DFT results

Formula & Symmetry & Method & Heat capacity per unit mass at room temperature [J/g·K] \\
\hline
Cu2ScO4 & I41/a & r²SCAN & 0.571 \\
SrCo6O11 & P63/mmc & r2SCAN+U & 0.519 \\